* Ba3Nb2VO9 (P-3m1): HSE06 hybrid DFT calculated smallest direct band-gap energy Eg,dir 1.61 eV
* Tl2BaS2 (R-3m): HSE06 hybrid DFT calculated smallest direct band-gap energy Eg,dir 2.27 eV, calculated electronic band gap Eg with SOC included 2.05 eV, calculated minimum direct band gap with spin-orbit coupling 2.05 eV